InCd2Ag4Pd (No. 166) by MACE-MPA-0 (machine-learned potential) → cell volume (hexagonal axes) 453.0 Å³, number of formula units Z 3
CdI2-type MgI2 by MACE-MPA-0+D3(BJ) (machine-learned potential) → cell volume (3 atoms) 102.0 Å³
Rh2FeHf3 (No. 123) by r²SCAN (remark: doubtful) → unit-cell volume 101.3 Å³, number of atoms in the cell 6
rock-salt ThC (Fm-3m) by GGA-PBEsol → cell volume 148.4 Å³, number of atoms in the cell 8
SrN2 (No. 139) by r²SCAN → cell volume V (6 atoms) 92.52 Å³
Ge4SnSSe4 (No. 160) by HSE → cell volume (hexagonal axes) 715.2 Å³, number of formula units Z 3, volume per atom 23.84 Å³
CdO (No. 156) by GGA-PBEsol → cell volume (12 atoms) 193.3 Å³, volume per atom 16.11 Å³
Zn4BeS5 (I-4m2) by r²SCAN → unit cell volume 369.6 Å³, number of formula units Z 2
AuPd (No. 12) by r2SCAN+D3(BJ) → unit cell volume 127.1 Å³, number of formula units Z 4, volume per atom 15.89 Å³
Al2In2ScSb5 (No. 160) by r²SCAN → unit cell volume (hexagonal axes) 1981 Å³, number of atoms in the cell 60
FeRbCl3 (No. 214) by r²SCAN → cell volume 986.8 Å³, number of formula units Z 8, volume per atom 24.67 Å³
L12 ZnPt3 by GGA-PBEsol → cell volume (4 atoms) 58.20 Å³
LuTaO4 (P2/c) by GGA-PBE → volume of the unit cell 152.6 Å³, number of atoms in the cell 12
Zn3LaSi (No. 107) by PET-OMat-S (machine-learned potential) → cell volume V 191.2 Å³, number of atoms in the cell 10, volume per atom 19.12 Å³
MgCaGe (No. 216) by r²SCAN → cell volume 308.6 Å³, number of formula units Z 4
V5MnB8 (No. 5) by r²SCAN → unit cell volume (28 atoms) 234.9 Å³
CaK4F6 (No. 167) by r²SCAN → volume of the conventional unit cell (hexagonal axes, 66 atoms) 1178 Å³
CePt (Cmcm) by B3LYP → unit-cell volume (Z = 4) 207.9 Å³, volume per atom 25.99 Å³
PbBiMn2AlO8 (Cm) by r2SCAN+rVV10 → volume of the conventional unit cell (Z = 2) 324.0 Å³, volume per atom 12.46 Å³
Ti2CaBaO6 (No. 123) by rigid-ion Morse (force field) → cell volume V (10 atoms) 121.1 Å³
Zn3Hg3Se4S2 (No. 115) by r2SCAN+rVV10 → volume of the conventional unit cell 292.1 Å³, number of atoms in the cell 12
Cu8Sn2S9 (P1) by r²SCAN → conventional cell volume (19 atoms) 351.7 Å³
NbTa4Mo (C2/m) by GGA-PBEsol → cell volume V (12 atoms) 206.6 Å³, volume per atom 17.21 Å³
Pt4Fe5Y (No. 65) by r²SCAN → unit cell volume 296.6 Å³, number of atoms in the cell 20